When the sodium magnesium phosphide NaMgP (space group No. 129) (temperature: 300) is calculated with DFT-PBEsol, the phonon thermal conductivity κ<sub>ph</sub> in the best heat-conducting direction at 300 K (Boltzmann transport, PBEsol functional) is 2.58 W/mK, the lattice thermal conductivity along the least conductive direction at 300 K (BTE, PBEsol) is 1.65 W/mK, the PBEsol-BTE phonon thermal conductivity anisotropy factor (maximum/minimum) at T = 300 K is 1.57, the κ<sub>l</sub>,avg (300 K, isotopically pure, BTE, PBEsol) is 2.29 W/mK, the PBEsol-BTE average phonon linewidth normalized by frequency at 300 K is 5.6 % and the MFP above which phonons contribute half of κ<sub>L</sub> at 300 K from the Boltzmann transport equation with PBEsol is 4.7 nm.
We ran DFT-PBEsol on marcasite-type OsSb<sub>2</sub> (temperature: 300) and found that its phonon thermal conductivity κ<sub>ph</sub> in the best heat-conducting direction at 300 K (Boltzmann transport, PBEsol functional) is 26.78 W/mK, its lowest directional lattice thermal conductivity at 300 K (PBEsol) is 23.24 W/mK, its anisotropy factor of κ<sub>lat</sub> at T = 300 K (maximum/minimum, PBEsol functional) is 1.2, its κ<sub>l</sub>,avg (300 K, isotopically pure, BTE, PBEsol) is 25.34 W/mK, its PBEsol-BTE average phonon linewidth normalized by frequency at 300 K is 0.3 % and its MFP above which phonons contribute half of κ<sub>L</sub> at 300 K from the Boltzmann transport equation with PBEsol is 72.5 nm.
We ran DFT-PBEsol on LuZnPO (space group P4/nmm) (temperature: 300) and found that its phonon thermal conductivity κ<sub>ph</sub> in the best heat-conducting direction at 300 K (Boltzmann transport, PBEsol functional) is 7.32 W/mK, its lowest directional lattice thermal conductivity at 300 K (PBEsol) is 2.50 W/mK, its anisotropy factor of κ<sub>lat</sub> at T = 300 K (maximum/minimum, PBEsol functional) is 2.9, its κ<sub>l</sub>,avg (300 K, isotopically pure, BTE, PBEsol) is 5.76 W/mK, its PBEsol-BTE average phonon linewidth normalized by frequency at 300 K is 2.2 % and its MFP above which phonons contribute half of κ<sub>L</sub> at 300 K from the Boltzmann transport equation with PBEsol is 14.8 nm.
When RbIrSeS (space group No. 156) (temperature: 300) is calculated with DFT-PBEsol, the phonon thermal conductivity κ<sub>ph</sub> in the best heat-conducting direction at 300 K (Boltzmann transport, PBEsol functional) is 13.56 W/mK, the lowest directional lattice thermal conductivity at 300 K (PBEsol) is 2.81 W/mK, the anisotropy factor of κ<sub>lat</sub> at T = 300 K (maximum/minimum, PBEsol functional) is 4.8, the κ<sub>l</sub>,avg (300 K, isotopically pure, BTE, PBEsol) is 10.19 W/mK, the PBEsol-BTE average phonon linewidth normalized by frequency at 300 K is 0.6 % and the MFP above which phonons contribute half of κ<sub>L</sub> at 300 K from the Boltzmann transport equation with PBEsol is 35.3 nm.